Simulation summary

- Ag<sub>5</sub>LaF<sub>8</sub> (I-4m2, No. 119): HSE06 hybrid DFT electronic dielectric constant 2.94, refractive index n 1.72, refractive index anisotropy (Δn) 0.012, sub-gap reflectivity R 0.070, electronic part of the polarisability (α<sub>el</sub>) 20.1 Å³ per formula unit
- Ta<sub>2</sub>SrO<sub>6</sub> (C2/m, No. 12): r2SCAN meta-GGA electronic dielectric constant 3.61, ionic dielectric constant 8.61, refractive index n 1.90, refractive index anisotropy (Δn) 0.170, sub-gap reflectivity R 0.096, electronic part of the polarisability (α<sub>el</sub>) 14.7 Å³ per formula unit
- C<sub>2</sub>H<sub>14</sub>Mn<sub>2</sub>N<sub>2</sub>O<sub>10</sub>P<sub>2</sub> (P1, No. 1): r²SCAN+U+rVV10 and HSE06 electronic dielectric constant 2.59, ionic dielectric constant 4.55, refractive index n 1.61, refractive index anisotropy (Δn) 0.040, sub-gap reflectivity R 0.055, electronic part of the polarisability (α<sub>el</sub>) 22.4 Å³ per formula unit
- YLaO<sub>3</sub> (P2<sub>1</sub>/m, No. 11): r2SCAN meta-GGA electronic dielectric constant 3.53, ionic dielectric constant 8.88, refractive index n 1.88, refractive index anisotropy (Δn) 0.071, sub-gap reflectivity R 0.093, electronic part of the polarisability (α<sub>el</sub>) 10.2 Å³ per formula unit
- ReSn3In3Si2O9 (R3m, No. 160): r²SCANh electronic dielectric constant 5.50, lowest optical phonon frequency ω<sub>opt</sub>(Γ) 33 cm^-1, ω<sub>max</sub>(Γ) with LO–TO splitting 904 cm^-1
- Ba<sub>2</sub>GeSb<sub>4</sub>S<sub>10</sub> (P4<sub>2</sub>/mbc, No. 135): r²SCAN and r²SCAN+rVV10 electronic dielectric constant 6.95, ionic dielectric constant 13.3, refractive index n 2.64, refractive index anisotropy (Δn) 0.073, sub-gap reflectivity R 0.202, electronic part of the polarisability (α<sub>el</sub>) 69.9 Å³ per formula unit
- Ta<sub>2</sub>CaO<sub>6</sub> (Pmn2<sub>1</sub>, No. 31): r²SCANh electronic dielectric constant 4.57, lowest optical phonon frequency ω<sub>opt</sub>(Γ) 63 cm^-1, ω<sub>max</sub>(Γ) with LO–TO splitting 961 cm^-1
- NbLi<sub>3</sub>O<sub>4</sub> (Pmn2<sub>1</sub>, No. 31): r2SCAN meta-GGA electronic dielectric constant 3.07, ionic dielectric constant 3.47, refractive index n 1.75, refractive index anisotropy (Δn) 0.061, sub-gap reflectivity R 0.075, electronic part of the polarisability (α<sub>el</sub>) 8.70 Å³ per formula unit
- Bi<sub>4</sub>Ni<sub>4</sub>Ti<sub>3</sub> (I-42m, No. 121): HSE06 hybrid DFT electronic dielectric constant 22.1, refractive index n 4.70, refractive index anisotropy (Δn) 0.062, sub-gap reflectivity R 0.421, electronic part of the polarisability (α<sub>el</sub>) 45.0 Å³ per formula unit
- cubic Mn<sub>3</sub>B<sub>7</sub>O<sub>13</sub>Br: r²SCAN+U and HSE06 (remark: has imaginary modes) electronic dielectric constant 3.20, refractive index n 1.79, refractive index anisotropy (Δn) 0.000, sub-gap reflectivity R 0.080, electronic part of the polarisability (α<sub>el</sub>) 23.3 Å³ per formula unit, frequency of the highest polar LO mode 1241 cm^-1
- pyrochlore Ti<sub>2</sub>Tb<sub>2</sub>O<sub>7</sub>: r2SCAN meta-GGA electronic dielectric constant 5.44, refractive index n 2.33, refractive index anisotropy (Δn) 0.000, sub-gap reflectivity R 0.160, electronic part of the polarisability (α<sub>el</sub>) 18.4 Å³ per formula unit
- La<sub>4</sub>N<sub>2</sub>Se<sub>2</sub>S (C2/m, No. 12): HSE06 hybrid DFT electronic dielectric constant 6.46, refractive index n 2.54, refractive index anisotropy (Δn) 0.140, sub-gap reflectivity R 0.190, electronic part of the polarisability (α<sub>el</sub>) 34.2 Å³ per formula unit